Simulation summary

Calculations on CsCl-type PdIn with AM05 yield a unit-cell volume of 34.12 Å³ and a number of atoms in the cell of 2.

With MACE-MPA-0 (machine-learned potential), we obtain for Mg2Y6N [Fm-3m] a unit-cell volume (Z = 4) of 962.2 Å³ and a volume per atom of 26.73 Å³.